DFT results

monoclinic ordered La$_3$SnTe$_{1.5}$Se$_{0.5}$ (C2/m, No. 12) / r²SCAN+rVV10 / energy above the ground-state hull: 19 meV atom⁻¹ / atomisation energy per atom: 5.19 eV atom⁻¹ / total density of states (TDOS) at E$_F$: 0.37 per eV per atom / bare Sommerfeld coefficient: 5.22 mJ/(mol K²) / D$_{calc}$: 6.31 g/cm3 / spin-orbit-corrected formation energy per atom: -1.646 eV atom⁻¹
rhombohedral Bi1 Ca3 Pt8 (R3m, No. 160) / DFT (r2SCAN) / energy above the ground-state hull: 35 meV atom⁻¹ / atomisation energy per atom: 5.30 eV atom⁻¹ / total density of states (TDOS) at E$_F$: 0.53 per eV per atom / bare Sommerfeld coefficient: 15.1 mJ/(mol K²) / D$_{calc}$: 13.89 g/cm3 / spin-orbit-corrected formation energy per atom: -0.757 eV atom⁻¹
monoclinic Ba3 Pd4 Sn2 (C2/m, No. 12) / DFT (r2SCAN) / energy above the ground-state hull: 80 meV atom⁻¹ / atomisation energy per atom: 3.92 eV atom⁻¹ / total density of states (TDOS) at E$_F$: 0.57 per eV per atom / bare Sommerfeld coefficient: 12.06 mJ/(mol K²) / D$_{calc}$: 6.86 g/cm3 / spin-orbit-corrected formation energy per atom: -0.686 eV atom⁻¹
orthorhombic Al9 Ca2 Ni3 (Cmcm, No. 63) / DFT (r2SCAN) / energy above the ground-state hull: 2 meV atom⁻¹ / atomisation energy per atom: 4.10 eV atom⁻¹ / total density of states (TDOS) at E$_F$: 0.18 per eV per atom / bare Sommerfeld coefficient: 6.0 mJ/(mol K²) / D$_{calc}$: 3.75 g/cm3
tetragonal Ir1 Nb2 Si2 (P4/mbm, No. 127) / DFT (r2SCAN) / energy above the ground-state hull: 96 meV atom⁻¹ / atomisation energy per atom: 6.59 eV atom⁻¹ / total density of states (TDOS) at E$_F$: 0.89 per eV per atom / bare Sommerfeld coefficient: 10.45 mJ/(mol K²) / D$_{calc}$: 9.55 g/cm3 / spin-orbit-corrected formation energy per atom: -0.720 eV atom⁻¹
TaAsTe (Immm) / DFT (r2SCAN) / energy above the ground-state hull: 101 meV atom⁻¹ / atomisation energy per atom: 4.75 eV atom⁻¹ / total density of states (TDOS) at E$_F$: 0.46 per eV per atom / bare Sommerfeld coefficient: 3.21 mJ/(mol K²) / D$_{calc}$: 10.01 g/cm3 / spin-orbit-corrected formation energy per atom: -0.374 eV atom⁻¹
monoclinic As3 Ba1 Zn1 Zr1 (P2$_1$/m, No. 11) / r²SCAN+rVV10 / energy above the ground-state hull: 92 meV atom⁻¹ / atomisation energy per atom: 4.14 eV atom⁻¹ / total density of states (TDOS) at E$_F$: 0.40 per eV per atom / bare Sommerfeld coefficient: 5.64 mJ/(mol K²) / D$_{calc}$: 5.73 g/cm3
rhombohedral C3 N2 Zr5 (R$\bar{3}$m, No. 166) / DFT (r2SCAN) / energy above the ground-state hull: 8 meV atom⁻¹ / atomisation energy per atom: 7.52 eV atom⁻¹ / total density of states (TDOS) at E$_F$: 0.21 per eV per atom / bare Sommerfeld coefficient: 4.8 mJ/(mol K²) / D$_{calc}$: 6.81 g/cm3
Na2Pd3Sn2 (R-3m) / DFT (r2SCAN) / energy above the ground-state hull: 2 meV atom⁻¹ / atomisation energy per atom: 3.44 eV atom⁻¹ / total density of states (TDOS) at E$_F$: 0.33 per eV per atom / bare Sommerfeld coefficient: 5.39 mJ/(mol K²) / D$_{calc}$: 7.18 g/cm3 / spin-orbit-corrected formation energy per atom: -0.442 eV atom⁻¹
tetragonal In1 La1 Pt2 Si1 (P4/nmm, No. 129) / DFT (r2SCAN) / energy above the ground-state hull: 0.0 meV atom⁻¹ / atomisation energy per atom: 5.57 eV atom⁻¹ / total density of states (TDOS) at E$_F$: 0.60 per eV per atom / bare Sommerfeld coefficient: 7.10 mJ/(mol K²) / D$_{calc}$: 11.01 g/cm3 / spin-orbit-corrected formation energy per atom: -1.080 eV atom⁻¹
Sc2GaS4 (Fd-3m) / DFT (r2SCAN) / energy above the ground-state hull: 65 meV atom⁻¹ / atomisation energy per atom: 4.97 eV atom⁻¹ / total density of states (TDOS) at E$_F$: 0.27 per eV per atom / bare Sommerfeld coefficient: 4.48 mJ/(mol K²) / D$_{calc}$: 3.33 g/cm3
triclinic Ta3 Ti2 W1 (P$\bar{1}$, No. 2) / DFT (r2SCAN) / energy above the ground-state hull: 35 meV atom⁻¹ / atomisation energy per atom: 6.87 eV atom⁻¹ / total density of states (TDOS) at E$_F$: 1.15 per eV per atom / bare Sommerfeld coefficient: 16.20 mJ/(mol K²) / D$_{calc}$: 13.15 g/cm3 / spin-orbit-corrected formation energy per atom: -0.004 eV atom⁻¹
monoclinic Ag5 Ga2 Mg5 (C2/m, No. 12) / DFT (r2SCAN) / energy above the ground-state hull: 44 meV atom⁻¹ / atomisation energy per atom: 2.52 eV atom⁻¹ / total density of states (TDOS) at E$_F$: 0.27 per eV per atom / bare Sommerfeld coefficient: 7.6 mJ/(mol K²) / D$_{calc}$: 6.17 g/cm3
Dy2Al (Pnma) / DFT (r2SCAN) / energy above the ground-state hull: 0.0 meV atom⁻¹ / total density of states (TDOS) at E$_F$: 0.75 per eV per atom / bare Sommerfeld coefficient: 5.28 mJ/(mol K²) / D$_{calc}$: 7.47 g/cm3
hexagonal Mg1 Zn6 Zr2 (P6/mmm, No. 191) / DFT (r2SCAN) / energy above the ground-state hull: 54 meV atom⁻¹ / atomisation energy per atom: 2.70 eV atom⁻¹ / total density of states (TDOS) at E$_F$: 0.35 per eV per atom / bare Sommerfeld coefficient: 7.47 mJ/(mol K²) / D$_{calc}$: 6.54 g/cm3
tetragonal Ge4 Pt1 Sr2 Zn3 (P$\bar{4}$m2, No. 115) / DFT (r2SCAN) / energy above the ground-state hull: 54 meV atom⁻¹ / atomisation energy per atom: 3.41 eV atom⁻¹ / total density of states (TDOS) at E$_F$: 0.30 per eV per atom / bare Sommerfeld coefficient: 7.1 mJ/(mol K²) / D$_{calc}$: 7.09 g/cm3 / spin-orbit-corrected formation energy per atom: -0.484 eV atom⁻¹
ScHfInGa (P4mm) / DFT (r2SCAN) / energy above the ground-state hull: 108 meV atom⁻¹ / atomisation energy per atom: 4.38 eV atom⁻¹ / total density of states (TDOS) at E$_F$: 0.68 per eV per atom / bare Sommerfeld coefficient: 6.40 mJ/(mol K²) / D$_{calc}$: 8.47 g/cm3 / spin-orbit-corrected formation energy per atom: -0.474 eV atom⁻¹
tetragonal B1 N1 Pd1 Sr1 (P4/nmm, No. 129) / DFT (r2SCAN) / energy above the ground-state hull: 17 meV atom⁻¹ / atomisation energy per atom: 5.21 eV atom⁻¹ / total density of states (TDOS) at E$_F$: 0.05 per eV per atom / bare Sommerfeld coefficient: 0.44 mJ/(mol K²) / D$_{calc}$: 6.13 g/cm3
Hf2Zn3Al (Pmm2) / DFT (r2SCAN) / energy above the ground-state hull: 5 meV atom⁻¹ / atomisation energy per atom: 3.81 eV atom⁻¹ / total density of states (TDOS) at E$_F$: 0.40 per eV per atom / bare Sommerfeld coefficient: 5.58 mJ/(mol K²) / D$_{calc}$: 9.62 g/cm3 / spin-orbit-corrected formation energy per atom: -0.355 eV atom⁻¹
tetragonal Co3 In16 Sc4 (P4/mmm, No. 123) / DFT (r2SCAN) / energy above the ground-state hull: 55 meV atom⁻¹ / atomisation energy per atom: 3.21 eV atom⁻¹ / total density of states (TDOS) at E$_F$: 0.25 per eV per atom / bare Sommerfeld coefficient: 13.3 mJ/(mol K²) / D$_{calc}$: 7.45 g/cm3
Y6CTe3S2 (C2/m) / DFT (r2SCAN) / energy above the ground-state hull: 16 meV atom⁻¹ / atomisation energy per atom: 5.43 eV atom⁻¹ / total density of states (TDOS) at E$_F$: 0.40 per eV per atom / bare Sommerfeld coefficient: 11.3 mJ/(mol K²) / D$_{calc}$: 5.67 g/cm3 / spin-orbit-corrected formation energy per atom: -1.672 eV atom⁻¹
cubic Fe1 Ga1 V2 (F$\bar{4}$3m, No. 216) / DFT (r2SCAN) / energy above the ground-state hull: 41 meV atom⁻¹ / atomisation energy per atom: 4.40 eV atom⁻¹ / total density of states (TDOS) at E$_F$: 0.12 per eV per atom / bare Sommerfeld coefficient: 1.12 mJ/(mol K²) / D$_{calc}$: 7.28 g/cm3
cubic Co7 Ge6 Sc4 (Im$\bar{3}$m, No. 229) / DFT (r2SCAN) / energy above the ground-state hull: 0.0 meV atom⁻¹ / atomisation energy per atom: 4.80 eV atom⁻¹ / total density of states (TDOS) at E$_F$: 0.30 per eV per atom / bare Sommerfeld coefficient: 12.1 mJ/(mol K²) / D$_{calc}$: 7.18 g/cm3
La5Cu4Zn (P4/mmm) / DFT (r2SCAN) / energy above the ground-state hull: 45 meV atom⁻¹ / atomisation energy per atom: 3.82 eV atom⁻¹ / total density of states (TDOS) at E$_F$: 0.81 per eV per atom / bare Sommerfeld coefficient: 19.0 mJ/(mol K²) / D$_{calc}$: 6.82 g/cm3